First-principles data

[DFT-r2SCAN] TaV2Rh [P42/mmc]: imaginary part of the interband dielectric function at 3 eV = 18, imaginary part of the interband dielectric function at 5 eV = 11
[r2SCAN+rVV10] Cu2SO4 [Fddd]: single-crystal elastic constant C44 = 15.4 GPa, single-crystal elastic constant C55 = 20.9 GPa, single-crystal elastic constant C66 = 20.0 GPa
[DFT-r2SCAN] Al7Ni5Sc [Imm2, orthorhombic]: Vzz(Sc) = -0.59 ×10²¹ V/m², EFG asymmetry parameter η at the Sc site = 0.91, unsigned quadrupole coupling constant (QCC) of Sc = 3.14 MHz, maximum scandium nuclear quadrupole resonance (NQR) frequency = 0.613 MHz
[DFT-PBEsol] GaAlB2As4 [Amm2] (remark: without LO-TO splitting): top zone-centre optical mode = 608 cm^-1
[DFT-r2SCAN] Sn2Zr3HfN2 [P3m1, trigonal]: imaginary part of the interband dielectric function at 0.5 eV = 41, imaginary part of the interband dielectric function at 0.75 eV = 42, imaginary part of the interband dielectric function at 1 eV = 41, imaginary part of the interband dielectric function at 1.25 eV = 21, imaginary part of the interband dielectric function at 1.5 eV = 17, imaginary part of the interband dielectric function at 2 eV = 19
[r2SCAN + spin-orbit coupling] Ir4VY2Si3 [P-4m2, tetragonal]: spin magnetization = 0.09 T
[r2SCAN+rVV10] Ag4MnTe4 [I-42m]: mean Bader charge on silver atoms = 0.10 e, mean Bader charge on manganese atoms = 0.95 e, mean Bader charge on tellurium atoms = -0.34 e
[DFT-r2SCAN] Ca2ScRuO6 [P21/c]: rigidity modulus = 90.8 GPa, Young modulus = 231 GPa, Poisson coefficient = 0.27, volumetric mass density = 4.52 g cm⁻³, bulk modulus under hydrostatic loading = 169 GPa, universal elastic anisotropy (AU) = 0.15
[r2SCAN+rVV10] a-Hf0.62Al0.38O0.905N0.603 (remark: a learned potential made the glass): gravimetric density = 7.811 g cm⁻³, Young modulus = 158.908 GPa, avg. CN of cations = 5.300, mean bond length = 2.039 Å, energy of formation ΔEf = -2.698 eV per atom
[DFT-r2SCAN] Cs3Ge2BO7 [C2/c]: electron density-of-states effective mass = 0.44 m₀, Nc at 300 K = 7.2e+18 cm^-3, energy of the next conduction band above the lowest one = 1.20 eV, hole mass = 13 m₀, density-of-states mass md* for holes = 14 m₀, effective density of states in the valence band at 300 K = 1.3e+21 cm^-3
[r2SCAN+rVV10] NaTl2PaTe4 [P2/m]: E_above_hull = 8 meV atom⁻¹, cohesive energy of the solid = 3.62 eV per atom, volumetric mass density = 7.09 g cm⁻³, E_form (SOC) = -0.760 eV per atom
[DFT-r2SCAN] Ag2TeSeS2 [Cc, monoclinic]: avg. Bader vol. (Ag) = 21.8 Å3, avg. Bader vol. (Te) = 24.6 Å3, avg. Bader vol. (Se) = 27.8 Å3, avg. Bader vol. (S) = 25.4 Å3
[DFT-r2SCAN] MnPbTl2O6 [R3, rhombohedral]: electron density-of-states effective mass = 0.83 m₀, Nc at 300 K = 1.9e+19 cm^-3, E(next same-spin CB) − E(lowest CB) = 0.07 eV, hole mass = 1.7 m₀, density-of-states mass md* for holes = 2.3 m₀, effective density of states in the valence band at 300 K = 8.7e+19 cm^-3
[r2SCAN + spin-orbit coupling] LiUO2(AsO4)·4H2O [P4/n, tetragonal], hole carriers (remark: The holes are so heavy that they may hop rather than move in bands, which the calculation assumes): absolute Seebeck coefficient S(T = 600 K) at doping level N = 1e+18 cm⁻³ = 767 uV/K, absolute Seebeck coefficient S(T = 600 K) at doping level N = 1e+19 cm⁻³ = 569 uV/K, absolute Seebeck coefficient S(T = 600 K) at doping level N = 1e+20 cm⁻³ = 370 uV/K, absolute Seebeck coefficient S(T = 600 K) at doping level N = 1e+21 cm⁻³ = 166 uV/K
[WC] PbMgSr2S4 [P2/m, monoclinic]: theoretical energy gap = 2.06 eV
[DFT-r2SCAN] Ca2Pt3AgGe4 [P-4m2]: mean atomic volume = 19.1 A^3/atom
[DFT-r2SCAN] NbLa3O7 [Pnma, orthorhombic]: position of the strongest infrared absorption band = 217 cm^-1, integrated molar absorption coefficient of the strongest IR band = 1976 km/mol, total infrared intensity = 13997 km/mol, maximum polar-mode LO frequency ωLO = 819 cm^-1
[r2SCAN+rVV10 with HSE06 band edges] α-MoO3, native molybdenum interstitial (remark: further charges may be stable): no. of unpaired e⁻ (charge +6) = 0.00, no. of unpaired e⁻ (charge +5) = 1, no. of unpaired e⁻ (charge +4) = 0.00, no. of unpaired e⁻ (charge +3) = 1, no. of unpaired e⁻ (charge +1) = 1, no. of unpaired e⁻ (charge 0) = 0.00
[DFT-r2SCAN] ZnScAlS4 [Imma]: Fröhlich polaron constant α of conduction electrons = 0.858, polaron binding energy E_pol (electron) = 42 meV, electron-polaron mass m_pol = 0.44 m₀, Fröhlich electron-phonon coupling parameter for holes = 1.14, E_bind of the hole polaron = 56 meV, polaron-renormalised hole mass = 0.73 m₀
[DFT-HSE06] Hf2BiNaO6 [Imm2, orthorhombic] (remark: with spin-orbit coupling): decomposition energy (negative if stable) = 46 meV atom⁻¹
[r2SCAN+rVV10] AgNaCsI3 [P21/m, monoclinic]: E_above_hull = 19 meV atom⁻¹, cohesive energy of the solid = 2.74 eV per atom, volumetric mass density = 4.49 g cm⁻³, E_form (SOC) = -1.154 eV per atom
[r2SCAN+rVV10] Pt3Rb2S4 [Fmmm, orthorhombic]: mean on-site interatomic force constant (IFC) for Rb = 24 N/m, mean on-site interatomic force constant (IFC) for Pt = 215 N/m, mean on-site interatomic force constant (IFC) for S = 155 N/m
[DFT-r2SCAN] Mo2W2V(310) [C2/m, monoclinic]: E_surf = 3.42 J/m²
[DFT-HSE06] ZrNb3P6O24 [R3, rhombohedral]: theoretical Eg (direct) = 0.93 eV